| Compound | Space group | System | Method | Temperature coefficient of the phonon-limited resistivity at 300 K (r2SCAN, with any spin-orbit correction) [% per K] |
|---|---|---|---|---|
| PdSbTe | P2₁3 | spin-orbit: if heavy | Ziman's formula (on r2SCAN's electron-phonon coupling, with PBEsol's spin-orbit correction) | 0.348 |
| Y₂PPo | R3̄m | - | Ziman's formula (on r2SCAN's electron-phonon coupling, with PBEsol's spin-orbit correction) | 0.363 |